Computed values

According to DFT (r2SCAN), rhombohedral Zn7Se2Te5 (R3m) has a unit cell volume (hexagonal axes) of 1129 Å³, a number of atoms in the cell of 42 and a volume per atom of 26.88 Å³.
At the MS-B86bl level, tetragonal Pb5Bi2O2 (P4/mmm) shows a unit cell volume (Z = 1) of 242.8 Å³.
According to MACE-MPA-0 (machine-learned potential), CrTiHfN3 (P3m1) (remark: not the ground state) has a unit cell volume (Z = 1) of 58.66 Å³ and a volume per atom of 9.777 Å³.
According to OFR2, cubic NbAl3 (niobium trialuminide) (Pm-3m) has a unit cell volume of 62.04 Å³ and a number of formula units Z of 1.
According to hybrid DFT (HSE06), orthorhombic Ti2Al5Ag (Amm2) has a unit cell volume of 255.1 Å³ and a number of formula units Z of 2.
According to r2SCAN+rVV10, CaLa2InN (P4/mmm) has a unit cell volume of 129.0 Å³, a number of formula units Z of 1 and a volume per atom of 25.81 Å³.
At the r2SCAN+rVV10 level, orthorhombic NaCaVO4 (Cmcm) shows a unit cell volume (28 atoms) of 382.8 Å³ and a volume per atom of 13.67 Å³.
At the hybrid DFT (HSE06) level, monoclinic InGaBP3 (Cm) shows a unit cell volume of 221.9 Å³, a number of formula units Z of 2 and a volume per atom of 18.49 Å³.
At the hybrid DFT (HSE06) level, Ag2CrO4 (Pnma) shows a unit cell volume of 405.4 Å³ and a number of atoms in the cell of 28.
According to MACE-MPA-0 (machine-learned potential), tetragonal Sr4CoAu (P4/mmm) has a unit cell volume of 216.0 Å³, a number of atoms in the cell of 6 and a volume per atom of 36.01 Å³.
According to DFT (PBEsol), monoclinic Ni2GeSi (P21/m) has a unit cell volume of 199.2 Å³ and a number of atoms in the cell of 16.
According to WC, orthorhombic Na2ScTe2F (Cmmm) has a unit cell volume (12 atoms) of 299.7 Å³.